DFT-r2SCAN predicts that La2PdSi3 in P6/mmm has a colour CIELAB (L*) of 74, a colour CIELAB (a*) of 0.00, a colour CIELAB (b*) of 1 and a colour CIELAB (C*) of 1. r2SCAN with HSE06 band edges gives a substitutional Zr impurity at the Lu site in Lu2WO6 in P2/c (4g site at (0.3, 0.32, 0.92), under growth conditions most favorable to the defect) (remark: further charges may be stable) a formation energy with Fermi level in mid gap of -1.23 eV. r2SCAN+rVV10 predicts that Fm-3m BaF2(111) on P41212 TeO2(110) has a work of separation of 0.308 J/m², a shortest distance across of 2.51 Å and an interface dipole of -0.172 eV. r2SCAN + spin-orbit coupling gives hole carriers in Mg2TeS in R3m a Seebeck coefficient at 600 K (doping 1e+18 per cm³) of 569 μV/K, a Seebeck coefficient at 600 K (doping 1e+19 per cm³) of 371 μV/K, a Seebeck coefficient at 600 K (doping 1e+20 per cm³) of 177 μV/K and a Seebeck coefficient at 600 K (doping 1e+21 per cm³) of 43 μV/K. r2SCAN+U predicts that NaNp2F8 in P-1 has a field gradient Vzz (Na) of -1.16 ×10²¹ V/m², a field gradient's asymmetry (Na) of 0.25, a quadrupole coupling size (Na) of 2.91 MHz and a highest NQR line (Na) of 1.47 MHz. DFT-r2SCAN predicts that Hf4TiC5 in I4/m has a bulk modulus of 246 GPa. DFT-PBEsol gives Mg2SbPO6 in Cmcm a hole mass (harmonic mean over directions) of 2.371 m_e. DFT-r2SCAN predicts that Mg2Pd2Bi in P4/mbm (remark: metallic, and in good metals electrons carry most of the heat) has a bulk over shear modulus of 2.90, a longitudinal sound speed of 3.88 km/s, a transverse sound speed of 1.88 km/s, a mean sound speed of 2.12 km/s, a Debye temperature of 237 K and a minimum lattice thermal conductivity of 0.60 W/(m K). sX-LDA gives a 2D form of PbZnTe2 in R3m (3L) a calculated band gap of 1.10 eV. RPA+ on HSE06's orbitals gives diffusion of interstitial Cu in bixbyite scandium(III) oxide (doubly positive, unpaired electrons: 1) (remark: this method missed its lab check) a migration barrier (in all three dimensions) of 0.78 eV. DFT-PBEsol gives a neutral In monovacancy (site 2 of 2) in In4Ga2P3As3 in P-4m2 (24-atom supercell) a calculated gap between filled and empty levels of 0.000 eV. r2SCAN with HSE06 band edges gives Zr on Ga's site in wurtzite GaN in P63mc (in the growth that favours it most) (remark: further charges may be stable) a formation energy with Fermi level in mid gap of 0.73 eV. DFT-HSE06 gives La8N5 in C2/m a calculated band gap of 0.00 eV. r2SCAN+rVV10 gives C20H14N2O2 in P2_1/c a volume of 9.6 Å³/atom. r2SCAN+rVV10 predicts that titanium disulfide/1L-PtTe2 has a unrelaxed work of separation of 0.311 J/m², a spacing of 3.29 Å, a work function of the contact of 5.92 eV and a change of vacuum level on adding the sheet of -1.00 eV. r2SCAN with HSE06 band edges gives Ge on B's site in cubic BAs in F-43m (in the growth that favours it most) (remark: further charges may be stable) a formation energy with Fermi level at valence band top (charge +1) of 1.22 eV and a formation energy with Fermi level at valence band top (charge 0) of 3.00 eV. DFT-PBEsol predicts that LaLuNb2O8 in I-4 has a lowest optical phonon at the zone centre (negative if imaginary) of 89.52 cm⁻¹, a mean electronic relative permittivity of 4.912, a long-wavelength refractive index (mean over directions) of 2.216 and a birefringence (extraordinary less ordinary index) of -0.065. MACE-MPA-0 (machine-learned potential) gives W4Ag in I4/mmm a lowest optical phonon at the zone centre (negative if imaginary) of 76.22 cm⁻¹. DFT-HSE06 gives C6H7ClINO4 in P-1 a calculated band gap of 4.59 eV. DFT-r2SCAN predicts that the 119Sn Mössbauer resonance in Zr6Sn2O in P4/mnc has an isomer shift against CaSnO3 or SnO2 (Sn) of 1.53 mm/s, a quadrupole splitting (Sn) of 0.66 mm/s, a field gradient Vzz (Sn) of -7.12 ×10²¹ V/m² and a field gradient's asymmetry (Sn) of 0.88. DFT-r2SCAN gives BaMgSn6 in P4/mmm a mean Bader basin volume (Ba) of 30.1 Å³, a mean Bader basin volume (Mg) of 9.1 Å³ and a mean Bader basin volume (Sn) of 34.9 Å³. DFT-r2SCAN gives CuPt2Se4 in Fd-3m a plasma frequency of 3.18 eV, a rms Fermi velocity of 3.61 ×10⁵ m/s and a resistivity times mean free path of 19.0 ×10⁻¹⁶ Ω m². DFT-r2SCAN gives ScHfGaGe3 in Amm2 a shear modulus of 71.2 GPa, a Young's modulus of 173 GPa, a Poisson ratio of 0.21, a density of 7.89 g/cm³, a hydrostatic bulk modulus of 98.3 GPa and a universal anisotropy index of 0.40. r2SCAN+rVV10 gives the trinickel silicide (100)/Cu3Au(100) interface a work of separation of 4.40 J/m², a shortest distance across of 2.38 Å and a contact potential of 0.61 eV. HSE06 + spin-orbit coupling predicts that mobile electrons in LiAsF6 (lithium hexafluoroarsenate(V)) in R-3 has a Seebeck coefficient at 900 K (doping 1e+18 per cm³) of -653 μV/K, a Seebeck coefficient at 900 K (doping 1e+19 per cm³) of -455 μV/K, a Seebeck coefficient at 900 K (doping 1e+20 per cm³) of -261 μV/K and a Seebeck coefficient at 900 K (doping 1e+21 per cm³) of -99 μV/K. r2SCAN+rVV10 predicts that Na2Y3AgSe6 in C2/m has a field gradient Vzz (Na) of -0.027 ×10²¹ V/m², a field gradient's asymmetry (Na) of 0.08, a quadrupole coupling size (Na) of 0.068 MHz, a highest NQR line (Na) of 0.034 MHz, a field gradient Vzz (Ag) of -0.76 ×10²¹ V/m² and a field gradient's asymmetry (Ag) of 0.06. r2SCAN+rVV10 predicts that Zn2Br3Cl in Pmm2 has a shear modulus of 10.1 GPa, a Young's modulus of 25.9 GPa, a Poisson ratio of 0.28, a density of 4.18 g/cm³, a hydrostatic bulk modulus of 18.1 GPa and a universal anisotropy index of 2.9. DFT-r2SCAN predicts that a Si–vacancy defect pair (Si_Hf–V_Hf) in monoclinic hafnium dioxide in P2_1/c (remark: Si_Hf–v_Hf(-4) may not be converged; Si_Hf–v_Hf can rearrange into a lower defect) has a transition level above valence band (-3/-4) of 1.05 eV. DFT-HSE06 predicts that PtIn6Ga2O8(110) in Fm-3m (terminated by a half layer of In, with 2 O beneath, from the bulk band edges) has a surface ionization energy of 4.89 eV. DFT-r2SCAN gives Ti6Al2O in Fm-3m a volume of 15.0 Å³/atom. DFT-r2SCAN predicts that Ca4RhAg in C2/c has a shear modulus of 12.1 GPa, a Young's modulus of 32.1 GPa, a Poisson ratio of 0.32, a density of 3.52 g/cm³, a hydrostatic bulk modulus of 30.0 GPa and a universal anisotropy index of 2.2. DFT-r2SCAN predicts that TiRh2Pd in P4/mmm has a nearest neighbours (Rh–Pd) of 2.70 Å and a nearest neighbours (Ti–Rh) of 2.70 Å.